First-principles data

Formula & Symmetry & Method & Result \\
\hline
Ta4C5 & I4/m, No. 87 & r²SCAN & conventional cell volume (Z = 2) 216.5 Å³ \\
La8Ir4Ag & C2/m & r²SCAN & volume of the conventional unit cell 809.9 Å³; number of formula units Z 2 \\
BaCu4As2 & R-3m, No. 166 & PBEsol & unit-cell volume (hexagonal axes, 21 atoms) 363.7 Å³ \\
trigonal Li2ZrF6 & - & optB86b-vdW & cell volume 100.4 Å³; number of atoms in the cell 9; volume per atom 11.16 Å³ \\
Sm2NiTiO6 & P21/c & r2SCAN+U & cell volume 233.4 Å³; number of atoms in the cell 20 \\
Zn5S3SeTe & Imm2, No. 44 & PET-MAD-S 1.6 (machine-learned potential) & unit cell volume 437.2 Å³; number of formula units Z 2; volume per atom 21.86 Å³ \\
SrNbSbS6 & P312, No. 149 & PBEsol & unit-cell volume (9 atoms) 223.0 Å³; volume per atom 24.78 Å³ \\
Hf3TeSe2H3I3 & Cm & r2SCAN+D3(BJ) & unit cell volume (24 atoms) 513.4 Å³ \\